C<sub>18</sub>H<sub>12</sub>N<sub>2</sub>O [Pc] by r2SCAN+rVV10 → principal EFG component V<sub>zz</sub> at the O site -14.6 ×10²¹ V/m², EFG asymmetry (O) 0.31, absolute value of the nuclear quadrupole coupling constant of oxygen 9.05 MHz, highest nuclear quadrupole resonance frequency of oxygen 2.67 MHz
Sr<sub>2</sub>Y<sub>2</sub>Si<sub>2</sub>O [I4/mmm] by r2SCAN → principal EFG component V<sub>zz</sub> at the Si site -0.91 ×10²¹ V/m², EFG asymmetry (Si) 0.00, principal EFG component V<sub>zz</sub> at the O site 1.66 ×10²¹ V/m², EFG asymmetry (O) 0.00, absolute value of the nuclear quadrupole coupling constant of oxygen 1.03 MHz, highest nuclear quadrupole resonance frequency of oxygen 0.309 MHz
LiAc<sub>2</sub>NbO<sub>6</sub> [P2<sub>1</sub>/c] by r2SCAN → principal EFG component V<sub>zz</sub> at the Li site -0.048 ×10²¹ V/m², EFG asymmetry (Li) 0.84, absolute value of the nuclear quadrupole coupling constant of lithium 0.046 MHz, highest nuclear quadrupole resonance frequency of lithium 0.026 MHz, principal EFG component V<sub>zz</sub> at the Ac site -22.0 ×10²¹ V/m², EFG asymmetry (Ac) 0.47
YAu [Pnma] by r2SCAN → principal EFG component V<sub>zz</sub> at the Y site 4.45 ×10²¹ V/m², EFG asymmetry (Y) 0.47
CaLaMg<sub>2</sub>In<sub>2</sub> [P-3m1] by r2SCAN → principal EFG component V<sub>zz</sub> at the In site 12.5 ×10²¹ V/m², EFG asymmetry (In) 0.00, absolute value of the nuclear quadrupole coupling constant of indium 234 MHz, highest nuclear quadrupole resonance frequency of indium 39.0 MHz
NbV<sub>2</sub>Fe<sub>3</sub> [P4/mmm] by r2SCAN → principal EFG component V<sub>zz</sub> at the Nb site 0.10 ×10²¹ V/m², EFG asymmetry (Nb) 0.00, absolute value of the nuclear quadrupole coupling constant of niobium 0.786 MHz, highest nuclear quadrupole resonance frequency of niobium 0.131 MHz, principal EFG component V<sub>zz</sub> at the V site 0.05 ×10²¹ V/m², EFG asymmetry (V) 0.00
CoRh4CuGa2 [P4/mmm] by r2SCAN → principal EFG component V<sub>zz</sub> at the Cu site 0.41 ×10²¹ V/m², EFG asymmetry (Cu) 0.00, absolute value of the nuclear quadrupole coupling constant of copper 2.16 MHz, highest nuclear quadrupole resonance frequency of copper 1.08 MHz
YIrZn2 [Pnma] by r2SCAN → principal EFG component V<sub>zz</sub> at the Y site -8.18 ×10²¹ V/m², EFG asymmetry (Y) 0.55, principal EFG component V<sub>zz</sub> at the Zn site 9.56 ×10²¹ V/m², EFG asymmetry (Zn) 0.61, absolute value of the nuclear quadrupole coupling constant of zinc 28.2 MHz, highest nuclear quadrupole resonance frequency of zinc 7.96 MHz
Fe<sub>2</sub>RuPt<sub>8</sub> [C2/m] by r2SCAN → principal EFG component V<sub>zz</sub> at the Fe site -0.73 ×10²¹ V/m², EFG asymmetry (Fe) 0.60, principal EFG component V<sub>zz</sub> at the Ru site 2.21 ×10²¹ V/m², absolute value of the nuclear quadrupole coupling constant of ruthenium 24.6 MHz, highest nuclear quadrupole resonance frequency of ruthenium 7.29 MHz
RhIr3 [Pm-3m] by r2SCAN → principal EFG component V<sub>zz</sub> at the Rh site 0.00 ×10²¹ V/m²
La<sub>3</sub>Cu<sub>3</sub>In [Cmcm] by r2SCAN → principal EFG component V<sub>zz</sub> at the In site -3.03 ×10²¹ V/m², EFG asymmetry (In) 0.44, absolute value of the nuclear quadrupole coupling constant of indium 56.6 MHz, highest nuclear quadrupole resonance frequency of indium 9.29 MHz
SrMgZnIn<sub>2</sub> [I-4m2] by r2SCAN → principal EFG component V<sub>zz</sub> at the Sr site 2.64 ×10²¹ V/m², EFG asymmetry (Sr) 0.00, absolute value of the nuclear quadrupole coupling constant of strontium 19.5 MHz, highest nuclear quadrupole resonance frequency of strontium 3.25 MHz, principal EFG component V<sub>zz</sub> at the Mg site -0.72 ×10²¹ V/m², EFG asymmetry (Mg) 0.00
Ti2MoP2 [P4/mbm] by r2SCAN → principal EFG component V<sub>zz</sub> at the Ti site 1.53 ×10²¹ V/m², EFG asymmetry (Ti) 0.11, absolute value of the nuclear quadrupole coupling constant of titanium 9.16 MHz, highest nuclear quadrupole resonance frequency of titanium 1.96 MHz, principal EFG component V<sub>zz</sub> at the Mo site -1.40 ×10²¹ V/m², EFG asymmetry (Mo) 0.00
Sc<sub>2</sub>Br<sub>3</sub>Cl [C2/m] by r2SCAN+rVV10 → principal EFG component V<sub>zz</sub> at the Cl site -2.68 ×10²¹ V/m², EFG asymmetry (Cl) 0.65, absolute value of the nuclear quadrupole coupling constant of chlorine 5.29 MHz, highest nuclear quadrupole resonance frequency of chlorine 2.82 MHz
PdAu<sub>3</sub>In [Cmcm] by r2SCAN → principal EFG component V<sub>zz</sub> at the Pd site -7.01 ×10²¹ V/m², EFG asymmetry (Pd) 0.11, absolute value of the nuclear quadrupole coupling constant of palladium 112 MHz, highest nuclear quadrupole resonance frequency of palladium 33.5 MHz, principal EFG component V<sub>zz</sub> at the In site 3.00 ×10²¹ V/m², EFG asymmetry (In) 0.06
PbMnCl<sub>5</sub> [C2/c] by r2SCAN+U+rVV10 → principal EFG component V<sub>zz</sub> at the Pb site 22.9 ×10²¹ V/m², EFG asymmetry (Pb) 0.91, principal EFG component V<sub>zz</sub> at the Mn site -0.90 ×10²¹ V/m², EFG asymmetry (Mn) 0.66, absolute value of the nuclear quadrupole coupling constant of manganese 7.17 MHz, highest nuclear quadrupole resonance frequency of manganese 2.01 MHz
RbCu2HfCl8 [P-1] by r2SCAN+U+rVV10 → principal EFG component V<sub>zz</sub> at the Rb site -4.02 ×10²¹ V/m², EFG asymmetry (Rb) 0.30, absolute value of the nuclear quadrupole coupling constant of rubidium 13.0 MHz, highest nuclear quadrupole resonance frequency of rubidium 6.59 MHz, principal EFG component V<sub>zz</sub> at the Cu site -6.68 ×10²¹ V/m², EFG asymmetry (Cu) 0.43
LaCu2Al [R-3m] by r2SCAN → principal EFG component V<sub>zz</sub> at the La site -8.58 ×10²¹ V/m², EFG asymmetry (La) 0.00, absolute value of the nuclear quadrupole coupling constant of lanthanum 42.7 MHz, highest nuclear quadrupole resonance frequency of lanthanum 9.16 MHz, principal EFG component V<sub>zz</sub> at the Cu site 6.92 ×10²¹ V/m², EFG asymmetry (Cu) 0.00
ScHf<sub>2</sub>CuAu<sub>2</sub>Zn<sub>3</sub> [Amm2] by r2SCAN → principal EFG component V<sub>zz</sub> at the Cu site 2.30 ×10²¹ V/m², EFG asymmetry (Cu) 0.40, absolute value of the nuclear quadrupole coupling constant of copper 12.3 MHz, highest nuclear quadrupole resonance frequency of copper 6.28 MHz
TlAg(BF<sub>4</sub>)<sub>2</sub> [R-3] by r2SCAN → principal EFG component V<sub>zz</sub> at the Tl site 0.096 ×10²¹ V/m², EFG asymmetry (Tl) 0.00, principal EFG component V<sub>zz</sub> at the Ag site 0.191 ×10²¹ V/m², EFG asymmetry (Ag) 0.00, principal EFG component V<sub>zz</sub> at the B site 0.034 ×10²¹ V/m², EFG asymmetry (B) 0.00
ScMgIn<sub>6</sub> [P4/mmm] by r2SCAN → principal EFG component V<sub>zz</sub> at the Sc site 0.28 ×10²¹ V/m², EFG asymmetry (Sc) 0.00, absolute value of the nuclear quadrupole coupling constant of scandium 1.49 MHz, highest nuclear quadrupole resonance frequency of scandium 0.319 MHz, principal EFG component V<sub>zz</sub> at the Mg site -0.38 ×10²¹ V/m², EFG asymmetry (Mg) 0.00
CH<sub>3</sub>OSCl [P2<sub>1</sub>/c] by r2SCAN+rVV10 → principal EFG component V<sub>zz</sub> at the S site -21.4 ×10²¹ V/m², EFG asymmetry (S) 0.66, absolute value of the nuclear quadrupole coupling constant of sulfur 35.9 MHz, highest nuclear quadrupole resonance frequency of sulfur 19.2 MHz, principal EFG component V<sub>zz</sub> at the Cl site 29.4 ×10²¹ V/m², EFG asymmetry (Cl) 0.05
FrYS<sub>2</sub> [R-3m] by r2SCAN+rVV10 → principal EFG component V<sub>zz</sub> at the Fr site -44.9 ×10²¹ V/m², EFG asymmetry (Fr) 0.00, principal EFG component V<sub>zz</sub> at the Y site 2.59 ×10²¹ V/m², EFG asymmetry (Y) 0.00, principal EFG component V<sub>zz</sub> at the S site -0.24 ×10²¹ V/m², EFG asymmetry (S) 0.00
Cs<sub>4</sub>(SH)<sub>2</sub>Se [I4/mmm] by r2SCAN+rVV10 → principal EFG component V<sub>zz</sub> at the Cs site -7.20 ×10²¹ V/m², EFG asymmetry (Cs) 0.41, absolute value of the nuclear quadrupole coupling constant of cesium 0.597 MHz, highest nuclear quadrupole resonance frequency of cesium 0.126 MHz, principal EFG component V<sub>zz</sub> at the H site 1.88 ×10²¹ V/m², EFG asymmetry (H) 0.00